When ZrAlCN (R3m, no. 160) is calculated with DFT (r2SCAN), the cell volume per atom is 11 A^3/atom.
We ran DFT (r2SCAN) on NiLaAsH (P4/nmm, no. 129) and found that its cell volume per atom is 16 A^3/atom.